compound & space group & functional & result \\
\hline
CeCoGe3 & I4mm & PBEsol & unit cell volume 174.3 Å³; number of formula units Z 2 \\
V2Rh3 & I4/mmm & r²SCAN & unit cell volume 135.7 Å³; number of atoms in the cell 10 \\
Ni2MnGa & Fm-3m & MS2 & unit cell volume 190.7 Å³; number of formula units Z 4; volume per atom 11.92 Å³ \\
Ta₂Nb₃C₂N₃ & #38 & LAK & unit cell volume (Z = 2) 230.6 Å³ \\
Pd2InGa & Cmmm & SevenNet-0 (machine-learned potential) & unit cell volume (8 atoms) 132.6 Å³ \\
PdCo3 & Pm-3m & EAM (force field) & unit cell volume (4 atoms) 49.07 Å³ \\
BaEu₂Ti₂O₇ & #139 & r²SCAN & unit cell volume 314.6 Å³; number of atoms in the cell 24; volume per atom 13.11 Å³ \\
LaAgPoO & #129 & r²SCAN & unit cell volume 188.2 Å³; number of formula units Z 2 \\
ZrSi₂O₆ & #5 & LDA & unit cell volume (Z = 2) 240.8 Å³ \\
ordered Mg₀.₅Zn₀.₅O & #123 & PW91 & unit cell volume 39.38 Å³; number of atoms in the cell 4; volume per atom 9.845 Å³ \\
Cs₂PdH₂ & #139 & N12 & unit cell volume 271.2 Å³; number of atoms in the cell 10 \\
Lu₂ZnSb & #38 & PBEsol & unit cell volume (8 atoms) 182.8 Å³; volume per atom 22.85 Å³ \\
stannous telluride & #156 & r²SCAN+rVV10 & unit cell volume 71.44 Å³; number of formula units Z 1; volume per atom 35.72 Å³ \\
ordered ZnTe₀.₂S₀.₈ & #119 & r²SCAN & unit cell volume 424.2 Å³; number of atoms in the cell 20 \\
cubic perovskite barium zirconium oxide & - & LDA & unit cell volume (Z = 1) 71.46 Å³ \\
fcc Ca & Fm-3m & r²SCAN & unit cell volume (4 atoms) 172.2 Å³ \\